DFT results

According to SevenNet-l3i5 (machine-learned potential), RbCuMnN2 (rubidium copper manganese nitride) (P-4m2) has a conventional cell volume of 81.88 Å³, a number of formula units Z of 1 and a volume per atom of 16.38 Å³.
According to SevenNet-0+D3(BJ) (machine-learned potential), Be4IrAl (F-43m) has a conventional cell volume (24 atoms) of 222.6 Å³.
At the PET-OMAD-S (machine-learned potential) level, rock-salt zirconium(III) nitride (Fm-3m) shows a conventional cell volume of 94.23 Å³, a number of formula units Z of 4 and a volume per atom of 11.78 Å³.
At the r2SCAN level, PbCu2O2 (lead copper oxide) (P21/c) shows a conventional cell volume (20 atoms) of 299.8 Å³ and a volume per atom of 14.99 Å³.